Computed values

Task: estimate the r2SCAN+rVV10 result for Au2RuSe3 (#1).
Answer: unit cell volume (Z = 13) 1611 Å³

Task: estimate the HISS result for Mg2NbPb (#12).
Answer: unit cell volume (8 atoms) 160.7 Å³

Q: What does HSE06 give for MgCd2STe2 (P3m1)?
A: The unit cell volume (6 atoms) is 186.1 Å³.

Task: estimate the PBE result for ZnCdHfGeO6 (#146).
Answer: unit cell volume (hexagonal axes) 341.5 Å³, number of atoms in the cell 30 and volume per atom 11.38 Å³

Task: estimate the PET-MAD-S 1.6 (machine-learned potential) result for Fr2BaSrF6 (#225).
Answer: unit cell volume (40 atoms) 967.1 Å³

Q: What does rev-vdW-DF2 give for GeBi2Te4 (#166)?
A: The unit cell volume (hexagonal axes, Z = 3) is 682.5 Å³.

Q: What does rVV10 give for TaCoSe5 (#63)?
A: The unit cell volume (28 atoms) is 607.1 Å³.

Q: What does r2SCAN+D4 give for C13H9N5Cl2 (#2)?
A: The unit cell volume (Z = 2) is 636.8 Å³.

Task: estimate the r2SCAN result for Ce2Cu2In (#127).
Answer: unit cell volume (Z = 2) 220.0 Å³

Task: estimate the r2SCAN result for Ba2MgSe2I2 (#139).
Answer: unit cell volume 486.1 Å³, number of formula units Z 2 and volume per atom 34.72 Å³

Task: estimate the r2SCAN result for FeCu2Al4 (#166).
Answer: unit cell volume (hexagonal axes) 284.5 Å³ and number of formula units Z 3

Q: What does r2SCAN+U give for BaNi(TeO3)2 (#147)?
A: The unit cell volume is 198.8 Å³ and the number of formula units Z is 1.

Task: estimate the GFN1-xTB (tight binding) result for In6P5As (#21).
Answer: unit cell volume 643.9 Å³ and number of atoms in the cell 24

Task: estimate the r2SCAN+rVV10 result for BaCu2O4 (#69).
Answer: unit cell volume 429.0 Å³ and number of formula units Z 4

Task: estimate the HSE06 result for ZrIr2Co (#12).
Answer: unit cell volume (8 atoms) 115.4 Å³

Task: estimate the PET-OMat-S (machine-learned potential) result for SrZn2Si2 (#164).
Answer: unit cell volume 111.1 Å³ and number of formula units Z 1

Task: estimate the r2SCAN result for Os2Si (#55).
Answer: unit cell volume 319.7 Å³ and number of atoms in the cell 24

Q: What does r2SCAN give for Ge3Si (#160)?
A: The unit cell volume (hexagonal axes) is 264.4 Å³, the number of formula units Z is 3 and the volume per atom is 22.03 Å³.

Task: estimate the MACE-MPA-0 (machine-learned potential) result for W3VCN (#44).
Answer: unit cell volume 145.0 Å³ and number of formula units Z 2

Q: What does r2SCAN+rVV10 give for CuAlSiTe4 (I-4)?
A: The unit cell volume is 407.0 Å³, the number of formula units Z is 2 and the volume per atom is 29.07 Å³.

Q: What does r2SCAN give for VFe4Ge (C2/m)?
A: The unit cell volume is 147.1 Å³, the number of formula units Z is 2 and the volume per atom is 12.26 Å³.

Q: What does PBEsol give for InGaO3 (#155)?
A: The unit cell volume (hexagonal axes) is 336.4 Å³ and the number of atoms in the cell is 30.

Q: What does PET-MAD-S 1.6+D3(BJ) (machine-learned potential) give for GaAl4BP6 (#8)?
A: The unit cell volume (24 atoms) is 449.6 Å³.

Task: estimate the PET-OMAD-S (machine-learned potential) result for chalcopyrite CuTlSe2.
Answer: unit cell volume (16 atoms) 401.4 Å³

Q: What does PBEsol give for Sc2InAl2N5 (#160)?
A: The unit cell volume (hexagonal axes, 30 atoms) is 309.2 Å³.

Task: estimate the rev-vdW-DF2 result for PdReTe4 (P-3m1).
Answer: unit cell volume 152.4 Å³ and number of formula units Z 1

Task: estimate the PBE result for Hg4Cd4Se4Te3S (#44).
Answer: unit cell volume 1027 Å³ and number of formula units Z 2

Q: What does r2SCAN+D3(BJ) give for hcp La (P63/mmc)?
A: The unit cell volume (2 atoms) is 73.19 Å³ and the volume per atom is 36.59 Å³.

Q: What does TM give for MgNiO3 (#148)?
A: The unit cell volume (hexagonal axes) is 281.1 Å³ and the number of atoms in the cell is 30.

Q: What does PBEsol give for cristobalite-like boron phosphate?
A: The unit cell volume (12 atoms) is 122.3 Å³ and the volume per atom is 10.19 Å³.

Task: estimate the SevenNet-l3i5 (machine-learned potential) result for pyrochlore cadmium pyroantimonate.
Answer: unit cell volume 1139 Å³ and number of formula units Z 8

Task: estimate the PET-OMat-S (machine-learned potential) result for elpasolite Cs2NaYBr6 (Fm-3m).
Answer: unit cell volume (Z = 4) 1522 Å³ and volume per atom 38.04 Å³